Computed values

With r²SCAN, we obtain for monoclinic La3Cu4Zn2 (space group C2/m, no. 12) a width of the hyperbolic frequency range of 0.00 eV and a ⟨ε2^inter⟩ (800–2500 nm) of 49. Calculations on the interface between Pd and InP(110) with r2SCAN with HSE06 band edges (remark: this method failed a lab check: a barrier's change between two contacts on one III–V crystal; this method failed a lab check: a barrier's change between two nitrides or other such compounds on Si or Ge) yield an n-type Schottky barrier height of 0.40 eV and a p-type Schottky barrier height of 0.94 eV. When Pd on InP is measured, the Schottky barrier for electrons is 0.41 eV (300 K, n-type, highest reported value) and the Schottky barrier for holes is 0.9 eV ((100) face, 300 K, p-type, chemically etched surface, C-V). Calculations on a random mixed crystal of Zr0.25Al0.75B2 (space group P6/mmm, no. 191) with r²SCAN yield a mixing energy of 69.5 meV/atom, an interaction parameter of mixing Ω_mix of 1.112 eV per shared site, a density of 3.96 g/cc and a departure of the cell volume from Vegard's law (positive if larger) of 1.6 %. With PBEsol, we obtain for Y2Co2RhSn (space group C2/m) a density of 8.292 g/cc, an average nearest-neighbor distance of 2.700 Å, a lattice constant a of 8.627 Å, a cell length b of 5.330 Å, a lattice constant c of 5.325 Å and a conventional unit cell angle β of 122.2 °.